DFT results

When Nb2VNi (Ama2) is calculated with HSE06, the volume is 14.9 Å³ per atom.
When a film of rutile IrO2(110) on CsCl-type LiTl(110) is calculated with r2SCAN+rVV10, the work of separation is 2.66 J/m², the shortest distance across is 1.78 Å and the contact potential is 2.58 eV.
We ran r2SCAN on a neutral Se vacancy defect (Vac_Se) (site 6 of 6) in MgCd2Se3 (Cm) (supercell size: 24 atoms) and found that its mean outward shift of the defect site's first shell of neighbours is -0.224 Å and its largest shift of a host atom is 0.862 Å.
When Pd15AuBi4 (P4/mmm) is calculated with r2SCAN, the interband ε2 (3 eV) is 12 and the interband ε2 (5 eV) is 6.8.
We ran r2SCAN+rVV10 on KMgNpCl6 (P-31c) and found that its energy above hull is 71 meV/atom, its cohesive energy is 4.05 eV/atom, its density is 3.23 g/cm³ and its formation energy with spin-orbit coupling is -2.301 eV/atom.
When ordered Mg2Si0.5Ge0.5 (R-3m) is calculated with HSE06 (remark: doubtful: it includes the strain energy of another functional's geometry), the energy of formation is -0.25 eV per atom.
We ran r2SCAN on Ti3Ge2 (P4/mbm) and found that its nearest neighbours (Ge–Ge) is 2.55 Å and its nearest neighbours (Ti–Ge) is 2.58 Å.
When Zr2FeGe (P21/m) is calculated with r2SCAN, the mean spins with what they induce (Fe) is 1.39 μB.
We ran r2SCAN on MgTi4Ru5 (P4/mmm) (remark: metallic, and in good metals electrons carry most of the heat) and found that its bulk over shear modulus is 1.96, its longitudinal sound speed is 6.30 km/s, its transverse sound speed is 3.47 km/s, its mean sound speed is 3.87 km/s, its Debye temperature is 472 K and its minimum lattice thermal conductivity is 1.2 W/(m K).
When zinc-blende GaN (F-43m) (-3% biaxial strain parallel to (110), zero out-of-plane strain) is calculated with r2SCAN+D3(BJ), the energy relative to the unstrained cell is 33.55 meV/atom and the mean in-plane stress, positive in tension is -16.59 GPa.
When Pd3Te8 (R-3) is calculated with SCAN (remark: doubtful: it includes the strain energy of another functional's geometry), the energy of formation is -0.28 eV per atom.
When LaGaBiSb (C2221) is calculated with r2SCAN+rVV10, the volume is 28.6 Å³ per atom.
When Mg6GeO8 (Fm-3m) is calculated with PBEsol, the mean electron mass is 0.35 electron masses.
When Nb5Ga2Ge (I4/mcm) is calculated with r2SCAN, the nearest neighbours (Ga–Ga) is 2.51 Å, the nearest neighbours (Nb–Ga) is 2.63 Å and the nearest neighbours (Nb–Ge) is 2.76 Å.
We ran r2SCAN on ScPd6Cu (P4/mmm) and found that its reflectance (450 nm) is 65 %, its reflectance (550 nm) is 56 %, its reflectance (633 nm) is 50 % and its reflectance (650 nm) is 51 %.
When Y3Al4 (Immm) is calculated with r2SCAN, the states at the Fermi level per eV per atom of its element (Y 4d) is 0.74 and the states at the Fermi level per eV per atom of its element (Al 3p) is 0.23.
When Bi2ClF5 (Immm) is calculated with r2SCAN+SOC, the valence spin splitting is 0.00 meV, the valence spin splitting coefficient α is 0.00 eV Å, the conduction spin splitting is 0.00 meV and the conduction spin splitting coefficient α is 0.00 eV Å.
When Ti2CAs (P63/mmc) is calculated with G₀W₀@r2SCAN, the lifetime of electrons at 2 eV by G0W0 is 6.3 fs, the inelastic mean free path of electrons at 2 eV by G0W0 is 1.9 nm, the inelastic mean free path of electrons at 5 eV by G0W0 is 0.4 nm, the lifetime of holes at 2 eV by G0W0 is 7.1 fs and the inelastic mean free path of holes at 2 eV by G0W0 is 3.7 nm.
We ran LDA on ordered Ga0.5Al0.5Se0.5S0.5 (P3m1) (under biaxial strain of -3% in the (0001) plane) and found that its energy relative to the unstrained cell is 16.53 meV/atom and its mean in-plane stress, positive in tension is -4.112 GPa.
We ran HSE06+SOC on Ga4Sb3As (P-43m) and found that its undoped Seebeck coefficient (300 K) is -142 μV/K, its undoped Seebeck coefficient (600 K) is -73 μV/K and its undoped Seebeck coefficient (900 K) is -50 μV/K.
We ran r2SCAN+rVV10 on AuCl2 (P-1) and found that its elastic constant (C24) is 1.8 GPa, its elastic constant (C25) is -0.9 GPa, its elastic constant (C26) is -0.2 GPa, its elastic constant (C34) is -3.3 GPa, its elastic constant (C35) is -6.0 GPa and its elastic constant (C36) is 1.5 GPa.
We ran r2SCAN+rVV10 shifted to the HSE06 gap on C15H16O2S2 (P-1) and found that its refractive index at 589 nm (nearly perpendicular to the bc plane) is 1.63, its refractive index at 589 nm (at 23° from b) is 1.96 and its refractive index at 589 nm (at 40° from c) is 2.01.
When Ba3Pt3Zn8 (Immm) is calculated with r2SCAN, the width of hyperbolic range is 0.00 eV and the mean interband ε2 from 800 to 2500 nm is 32.
When YPd2Al3 (P6/mmm) is calculated with r2SCAN, the energy of formation is -0.90 eV per atom.
We ran HISS on ordered Ga0.6In0.4As0.8Sb0.2 (Cm) and found that its volume is 25.6 Å³ per atom.
When FrKScAgCl6 (F-43m) is calculated with TM, the volume is 27.6 Å³ per atom.
We ran r2SCAN+rVV10 on AgCuCdSiTe4(001) (I-4) (top layer a half-occupied layer of AgCu, then 2 Te, from the bulk band edges) and found that its surface ionization energy is 4.61 eV.
When TiTa6Ru2 (C2/m) is calculated with r2SCAN, the volume is 16.7 Å³ per atom.
When a substitutional Nd impurity at the Ca site (Nd_Ca) in Ca4MgSi2N6 (Fddd) (Wyckoff position 16g (0.12, 0.12, 0.29), chemical potential limit giving the lowest defect formation energy) is calculated with r2SCAN with HSE06 band edges (remark: further charges may be stable), the formation energy with Fermi level in mid gap is 0.11 eV.
When a film of orthorhombic Cu3Sn(001) on cubic ZrN(100) is calculated with r2SCAN+rVV10, the work of separation is 1.56 J/m², the shortest distance across is 2.17 Å and the contact potential is 2.44 eV.
When amorphous SiZrOxNy (Si:Zr = 91:9, O:N = 61:39) is calculated with r2SCAN+rVV10 (remark: a learned potential made the glass), the density is 2.859 g/cm³, the Young's modulus is 127.654 GPa, the mean coordination of the cations is 4.118, the mean bond length is 1.726 Å and the formation energy is -2.190 eV/atom.
When NaSr3TaS6 (R-3c) is calculated with r2SCAN, the electrons per atom (filled shells, Ta 5d) is 3.5, the electrons per atom (filled shells, S 3p) is 5.1 and the band centre from the valence band top (filled shells, S 3p) is -1.82 eV.